DFT results

triclinic Ni12AlAgCu2 (P-1) by DFT-r2SCAN => unit cell volume 178.5 Å³, number of atoms in the cell 16, volume per atom 11.16 Å³
orthorhombic Ca4Cu3Zn (Pmm2) by DFT-PBEsol => unit cell volume 187.8 Å³, number of atoms in the cell 8
hexagonal CsRb4NaBi2 (P-6m2) by r2SCAN+rVV10 => unit cell volume 386.6 Å³, number of atoms in the cell 8
ScGaAl2N4 (P4mm) by MACE-MPA-0+D3(BJ) (machine-learned potential) => unit cell volume (8 atoms) 76.28 Å³, volume per atom 9.536 Å³
trigonal (SOF3)(BF4) (P3m1) by rev-vdW-DF2 => unit cell volume 189.4 Å³, number of formula units Z 1, volume per atom 18.94 Å³
orthorhombic TaVN3 (Cmcm) by DFT-r2SCAN => unit cell volume 188.8 Å³, number of atoms in the cell 20
orthorhombic Sn2ZrTiO6 (Amm2) by WC (remark: doubtful: it relaxed to a cell whose proportions differ from the given one's by over 8%) => unit cell volume 269.3 Å³, number of formula units Z 2, volume per atom 13.47 Å³
Janus SnSSe (P3m1) by PET-OMat-S+D3(BJ) (machine-learned potential) => unit cell volume (3 atoms) 72.77 Å³
tetragonal Ag5F4Br (I4/m) by DFT-HSE06 => unit cell volume (20 atoms) 344.5 Å³
orthorhombic RuFeP2 (Pmc21) by DFT-PBEsol => unit cell volume 96.16 Å³, number of formula units Z 2
hexagonal NaBaBi (P-62m) by r2SCAN+rVV10 => unit cell volume (Z = 3) 328.1 Å³, volume per atom 36.46 Å³
monoclinic TaNb3S7Te (Cm) by vdW-DF-cx => unit cell volume 484.2 Å³, number of atoms in the cell 24
monoclinic AgGa4Al3 (C2/m) by DFT-r2SCAN => unit cell volume 274.7 Å³, number of atoms in the cell 16
β-VO(PO4) (Pnma) by DFT-r2SCAN => unit cell volume (Z = 4) 329.3 Å³
tetragonal Ti2Mn2Co2SnGe (P-4m2) by DFT-PBEsol => unit cell volume 101.2 Å³, number of atoms in the cell 8, volume per atom 12.65 Å³
cubic LiSc3 (Pm-3m) by DFT-PBE => unit cell volume (Z = 1) 93.99 Å³
AuCuSb2 (Amm2) by DFT-r2SCAN => unit cell volume 185.7 Å³, number of atoms in the cell 8
rhombohedral SnSe2 (R3m) by optPBE-vdW => unit cell volume (hexagonal axes, 9 atoms) 234.4 Å³, volume per atom 26.05 Å³
rhombohedral InGaPAs (R3m) by DFT (LDA) => unit cell volume (hexagonal axes) 281.5 Å³, number of atoms in the cell 12
tetragonal As2OS2 (P4/nmm) by r2SCAN+D3(BJ) => unit cell volume 166.1 Å³, number of atoms in the cell 10
Au4NF (I-4m2) by PET-MAD-S 1.6 (machine-learned potential) => unit cell volume 203.7 Å³, number of formula units Z 2
rhombohedral Ti2GeC (R3m) by DFT-HSE06 => unit cell volume (hexagonal axes, Z = 3) 157.9 Å³, volume per atom 13.16 Å³
hexagonal Zr6PtPb2 (P-62m) by DFT-r2SCAN => unit cell volume 203.9 Å³, number of formula units Z 1
MgAl (Pmmm) by PET-MAD-S 1.6 (machine-learned potential) => unit cell volume (Z = 1) 37.54 Å³